Computed values

* tetragonal MnGa2O4 (I-4): r2SCAN+U magnetic moment 0.00 μB/atom
* Sr5Al (P4/mmm): r²SCAN shear modulus G 12.1 GPa, Young's modulus 28.9 GPa, transverse contraction ratio 0.19, density ρ 2.73 g/cc, B 15.7 GPa, A^U 0.41
* orthorhombic V3BC2 (Cmcm): r²SCAN enthalpy of formation -0.67 eV/atom
* MgF2(110) (P4_2/mnm) with a SnO2(100) (P4_2/mnm) overlayer: r2SCAN+rVV10 ideal work of separation 0.65 J/m², smallest cross-interface atomic separation 1.97 Å, interfacial dipole shift -0.20 eV
* rhombohedral Hg4ZnSe2Te3 (R3m), biaxial ε∥ = -3%, (11-20) plane: r²SCAN volume per atom 30.8 Å³ per atom
* cubic Nb3Sn: r²SCAN real dielectric function ε1(633 nm) 0.25, absorptive part ε2 of the complex permittivity for 633 nm light 27
* tetragonal SiSe2 (I-42d): r2SCAN+rVV10 elastic constant C11 53.0 GPa, elastic constant C12 -0.5 GPa, elastic constant C13 27.8 GPa, elastic constant C33 46.5 GPa, elastic constant C44 33.5 GPa, elastic constant C66 14.1 GPa
* BaWO4(001) (I4_1/a) with a Co2AlSi2(01-11) (P-3m1) overlayer: r2SCAN+rVV10 (remark: this method failed a lab check: work of separation) ideal work of separation 0.82 J/m²
* AgAu6Al (P4/mmm): r²SCAN elastic constant C11 169 GPa, elastic constant C12 124 GPa, elastic constant C13 141 GPa, elastic constant C33 159 GPa, elastic constant C44 26.1 GPa, elastic constant C66 12.5 GPa
* BaTiO3(010) (Amm2) with a NdScO3(100) (Pnma) overlayer, coincidence cell 2: r2SCAN+rVV10 ideal work of separation 2.75 J/m², smallest cross-interface atomic separation 2.03 Å, interfacial dipole shift 0.0911 eV
* cubic IrPdCuGa (F-43m): AM05 electronic DOS in a window of about ±0.2 eV centered on the Fermi energy 0.366 states/eV per atom, mean carrier speed at the Fermi energy 5.458 10⁵ m/s
* monoclinic Cu2CdGeSe3S (Cm): MACE-MPA-0 (machine-learned potential) aggregate shear-wave velocity VS 1.985 km s⁻¹, Debye temperature ΘD from the average sound velocity 233.2 K
* Cd2SeTe (P-4m2), +3% uniaxial strain along [100]: PBEsol (remark: without LO-TO splitting) highest phonon wavenumber at q = 0 (without LO–TO splitting) 169 cm⁻¹
* Nb2SbAu9 (P-3m1): PBEsol (remark: doubtful: a missing or small moment may come from starting with too little spin, or none; without LO-TO splitting) highest phonon wavenumber at q = 0 (without LO–TO splitting) 178 cm⁻¹
* K3Zn(NO3)Cl4 (Pnma): r²SCAN formation energy relative to the convex hull 0.0 meV atom⁻¹, cohesion energy 3.45 eV/atom, density ρ 2.39 g/cc
* rhombohedral Ba2ZnSbO6 (R-3m): r²SCAN ab-plane hole mass 2.5 m₀, mh* (∥ c) 15 m₀
* orthorhombic CrGa2Sb2 (Ibam), Sb-121 Mossbauer data: r²SCAN Sb isomer shift relative to InSb -0.06 mm/s, Sb quadrupole coupling constant -3.90 mm/s, electric field gradient Vzz at Sb 8.91 ×10²¹ V/m², ηQ(Sb) 0.06
* rhombohedral HgCd4Te5 (R3m): r2SCAN and r2SCAN+rVV10 static relative permittivity 12.5
* tetragonal Ag2AuZn5 (I4/mmm): r²SCAN real dielectric function ε1(633 nm) -16, absorptive part ε2 of the complex permittivity for 633 nm light 17
* tetragonal RbTeO3 (I4mm): r²SCAN shear modulus G 33 GPa, Young's modulus 82 GPa
* tetragonal Mg3Pt2In (P4/mmm): r²SCAN lowest optical phonon frequency at Γ (imaginary shown as negative) 49.43 cm⁻¹
* cubic V6FeGe (Pm-3): r²SCAN Bader partial charge averaged over V sites 0.46 e, Bader partial charge averaged over Fe sites -1.31 e, Bader partial charge averaged over Ge sites -1.43 e
* tetragonal La2ScPd3Ge4 (P-4m2): r²SCAN reflectivity (450 nm) 47 %, reflectivity (550 nm) 46 %, reflectivity (633 nm) 48 %, reflectivity (650 nm) 49 %
* YAP (YAlO3), under 3 GPa: LDA calculated lowest direct bandgap 5.747 eV
* LiRuSe3 (R-3): HSE06 (remark: doubtful: it includes the strain energy of another functional's geometry) enthalpy of formation -0.42 eV/atom
* orthorhombic Be2SiO4 (Pmn2_1): AFQMC on cohesion (against r2SCAN) auxiliary-field quantum Monte Carlo correction to the cohesive energy -0.04 eV/atom
* triclinic CdSnGeAsP (P1): HSE06 with spin–orbit coupling undoped Seebeck coefficient α at 300 K (scattering rate ∝ DOS) -73 uV/K, undoped Seebeck coefficient α at 600 K (scattering rate ∝ DOS) -37 uV/K, undoped Seebeck coefficient α at 900 K (scattering rate ∝ DOS) -19 uV/K
* orthorhombic InGa2N3 (Cmc2_1), at T = 600 K: r²SCAN κph ∥ a 26 W/mK, phonon thermal conductivity along b 28 W/mK, lattice thermal conductivity κl in the c direction 29 W/mK
* NbB(010) (CrB type)–Ag(111) interface: r2SCAN+rVV10 ideal work of separation 2.75 J/m², adhesion work (no more than twice the surface energy of the metal) 2.48 J/m², equilibrium wetting angle θeq 0 deg, interfacial separation 2.44 Å
* RbLuO2(10-14) (R-3m)/ZnO(10-10) (P6_3mc) interface, coincidence cell 4: r2SCAN+rVV10 with HSE06 band edges valence band offset (RbLuO2 relative to ZnO) -0.0409 eV, conduction band offset (RbLuO2 relative to ZnO) 2.61 eV
* rhombohedral La2AsTe (R-3m): r2SCAN+rVV10 n(La 5d) per atom summed over filled states 2.0, n(La 4f) per atom summed over filled states 0.2, centroid of the occupied La 4f PDOS (EF = 0) -2.25 eV, n(As 4s) per atom summed over filled states 1.5, centroid of the occupied As 4s PDOS (EF = 0) -10.59 eV, n(As 4p) per atom summed over filled states 3.8
* HgBeSe2 (I-42d): PBEsol, with HSE06's band energies acoustic-phonon share of the inverse hole mobility 1/μh (nearest 5%) 5 %, momentum scattering time of holes 20 fs, hole mobility parallel to the c axis of a uniaxial crystal 54 cm²/Vs, μh (best axis, full matrix elements) 54 cm²/Vs, thermopower magnitude at a hole density of 10¹⁸ cm⁻³ from the same model 460 uV/K, density of states effective mass m*d of holes from HSE06 bands 0.78 m₀